According to r2SCAN+SOC, holes in BaCaTaN3 [Cmcm] has a Seebeck coefficient α for a doping density of 1e+18/cm³ at 900 K of 807 μV/K, a Seebeck coefficient α for a doping density of 1e+19/cm³ at 900 K of 609 μV/K, a Seebeck coefficient α for a doping density of 1e+20/cm³ at 900 K of 411 μV/K and a Seebeck coefficient α for a doping density of 1e+21/cm³ at 900 K of 216 μV/K. According to r2SCAN+U, CoInF6 [P-1] (remark: without LO-TO splitting) has a highest phonon wavenumber at q = 0 (without LO–TO splitting) of 609 cm⁻¹. According to r2SCAN+rVV10, orthorhombic YTeO3(NO3) [Cmce] has a band-gap shift per unit pressure of -67.2 meV/GPa, a computed band-gap deformation potential dE_g/d ln V of 2.39 eV, a computed a_V (lowest direct gap) of 2.39 eV and a hydrostatic bulk modulus of 35.6 GPa. According to HSE06, a (100) slab of CePd2Si2 (about 8 Å thick, with La for the outermost Ce) has a computed bandgap energy of 0.0 eV. According to r2SCAN+rVV10, orthorhombic MgSn2Sb2 [Cmc21] has a magnetic moment per atom of 0.0 μB per atom. According to r2SCAN, La4Mg3Rh2 [P2/m] has a mean atomic volume of 28 Å³ per atom. At the r2SCAN+rVV10 shifted to the HSE06 gap level, Sr3AlSb3 [Pnma] shows a computed onset energy in excess of the band gap E_g of 0.38 eV, an energy at which direct absorption first reaches 10 per micrometre of 2.16 eV, a linear absorption coefficient (direct transitions, 589 nm) of 6.1 per μm and a photovoltaic efficiency limit of a 0.5 μm film from direct optical transitions of 18.2 %. According to r2SCAN+rVV10, Y2MgTe4 [C2/m] has a minimum magnesium–tellurium bond distance d_min of 2.91 Å and a minimum yttrium–tellurium bond distance d_min of 3.02 Å. At the r2SCAN level, SrYSi4N7 [P63mc] shows a Pugh's ductility index (B/G) of 1.64, a longitudinal acoustic velocity of 8.95 km s⁻¹, a transverse speed of sound of 5.18 km s⁻¹, a mean acoustic wave velocity of 5.75 km s⁻¹, a T_D of 752 K and a minimum phonon thermal conductivity of 2.1 W/m-K. According to r2SCAN, La2Pd6P3 [P-62m] has a bulk modulus B_0 of 129 GPa. At the RS-DDH level, Pb3SnO6 [R-3] (+1% uniaxial strain along [11-20]) shows a computed bandgap energy of 1.8 eV. According to r2SCAN+rVV10, tetragonal HfTaNbC3 [P4mm] has a mean atomic volume of 12 Å³ per atom. According to r2SCAN, a (011) slab of triclinic BaLaMgWO5N [P1] has a surface energy γ of 1.2 J/m^2. According to r2SCAN+rVV10, Fm-3m Rh2P(111) on C2/m Lu2Si2O7(110) (remark: this method failed a lab check: work of separation) has an ideal work of separation of 0.99 J/m^2. At the r2SCAN level, hexagonal YbCu2 [P63/mmc] shows a perceptual lightness L* of 81, an a* of 2, a CIELAB b* (+ yellow, − blue) of 5 and a CIE 1976 a,b chroma of 5. At the r2SCAN with HSE06 band edges level, a vacant Ga site in CuAu-ordered GaAlAs2 [P-4m2] (remark: further charges may be stable) shows a (+1/-1) CTL above the VBM of 0.58 eV, a (+1/-1) CTL below the CBM of 1.27 eV, a (-1/-2) CTL above the VBM of 0.60 eV, a (-1/-2) CTL below the CBM of 1.25 eV, a (-2/-3) CTL above the VBM of 1.16 eV and a (-2/-3) CTL below the CBM of 0.68 eV. According to SG4, tetragonal K2GaF5 [P4/mmm] has a computed E_g (direct) of 5.789 eV. According to r2SCAN+rVV10, BaYb4Te5 [R-3m] has a mean atomic volume of 32 Å³ per atom. According to HSE06+D3, monoclinic ZrPtSSe3 [Cm] has a mean atomic volume of 23 Å³ per atom. According to PBE0, the C–vacancy complex (C_N–Va_N) in cubic boron nitride [F-43m] (remark: C_N–v_N can rearrange into a lower defect; v_N can rearrange into a lower defect) has an association energy for C_N (q = 0) + Va_N (q = +2) → (C_N–Va_N) (q = +2) (> 0 is attractive) of 1.90 eV, an association energy for C_N (q = 0) + Va_N (q = +1) → (C_N–Va_N) (q = +1) (> 0 is attractive) of 1.37 eV, an association energy for C_N (q = -1) + Va_N (q = +1) → (C_N–Va_N) (q = 0) (> 0 is attractive) of 0.95 eV, an association energy for C_N (q = -1) + Va_N (q = 0) → (C_N–Va_N) (q = -1) (> 0 is attractive) of 0.30 eV and an association energy for C_N (q = -1) + Va_N (q = -1) → (C_N–Va_N) (q = -2) (> 0 is attractive) of -0.30 eV. According to r2SCAN, hexagonal Ba2NiCuAs2 [P-6m2] has a plasma frequency of 2.89 eV, an RMS Fermi velocity of 4.32 ×10⁵ m/s, a ρλ of 29.8 ×10⁻¹⁶ Ω m², a lowest Drude plasma frequency of 0.25 eV, a largest principal value of ω_p of 3.54 eV and a resistivity × MFP along the best axis of 20.0 ×10⁻¹⁶ Ω m². According to r2SCAN+SOC, holes in Na2Te2O7 [Imma] (remark: The holes are so heavy that they may hop rather than move in bands, which the calculation assumes) has a Seebeck coefficient α for a doping density of 1e+18/cm³ at 300 K of 752 μV/K, a Seebeck coefficient α for a doping density of 1e+19/cm³ at 300 K of 554 μV/K, a Seebeck coefficient α for a doping density of 1e+20/cm³ at 300 K of 355 μV/K and a Seebeck coefficient α for a doping density of 1e+21/cm³ at 300 K of 153 μV/K. According to r2SCAN, tetragonal La3MoN5 [I4/mcm] has an E(VB) − E(VB−1) of 0.00 eV. At the PET-OMat-S (machine-learned potential) level, rhombohedral SrNiCuSi [R3m] shows a formation energy per atom of -0.4 eV per atom. According to r2SCAN+rVV10, a-(TiO2)0.35(ZrO2)0.06(TeO2)0.59 (remark: a learned potential made the glass) has a harmonic phonon specific heat at 100 K of 0.195 J/g·K, a harmonic phonon specific heat at 150 K of 0.284 J/g·K, a harmonic phonon specific heat at 200 K of 0.352 J/g·K, a harmonic phonon specific heat at 250 K of 0.402 J/g·K, a harmonic phonon specific heat at 300 K of 0.440 J/g·K and a harmonic phonon specific heat at 400 K of 0.488 J/g·K. According to r2SCAN+rVV10, AlF3(01-12) [R-3c] covered by ScTaO4(010) [P2/c] has an ideal work of separation of 1.05 J/m^2, a shortest nearest-neighbour distance across the interface of 2.00 Å and an interface dipole of -3.28 eV. At the r2SCAN level, hexagonal BaPt4Al6 [P-6m2] shows a minimum platinum–aluminum bond distance d_min of 2.55 Å and a minimum barium–aluminum bond distance d_min of 3.32 Å. According to r2SCAN, tetragonal Mn2FeRh [I-4m2] has an electric field gradient V_zz at Fe of -4.18 ×10²¹ V/m², a Fe-site field-gradient asymmetry parameter of 0.00, an electric field gradient V_zz at Rh of 3.35 ×10²¹ V/m² and a Rh-site field-gradient asymmetry parameter of 0.00. At the r2SCAN+rVV10 level, C32H30Ag2N4O8 [P-1] shows a conduction-band density-of-states effective mass of 2.7 mₑ, an effective density of states in the conduction band at 300 K of 1.1e+20 per cm³, an energy of the next conduction band above the lowest one of 0.22 eV, an effective mass (holes) of 7.7 mₑ, a hole DOS effective mass of 7.0 mₑ and a N_V (300 K) of 4.6e+20 per cm³. At the r2SCAN level, tetragonal Ru3Pt5 [P4/mmm] shows a worst-axis resistivity scaling figure of merit ρ_0 × λ of 10.7 ×10⁻¹⁶ Ω m² and a spin polarisation of the current of -1 %. At the r2SCAN level, monoclinic TiPN3 [C2/c] shows an elastic tensor component C11 of 414 GPa, an elastic tensor component C12 of 162 GPa, an elastic tensor component C13 of 145 GPa, an elastic tensor component C22 of 336 GPa, an elastic tensor component C23 of 133 GPa and an elastic tensor component C33 of 490 GPa. At the r2SCAN+rVV10 shifted to the HSE06 gap level, YBrF2 [R-3m] shows an energy at which direct absorption first reaches 1 per micrometre of 6.22 eV, a computed onset energy in excess of the band gap E_g of 0.04 eV, an energy at which direct absorption first reaches 10 per micrometre of 6.40 eV, a linear absorption coefficient (direct transitions, 589 nm) of 0.00 per μm and a photovoltaic efficiency limit of a 0.5 μm film from direct optical transitions of 0.0 %.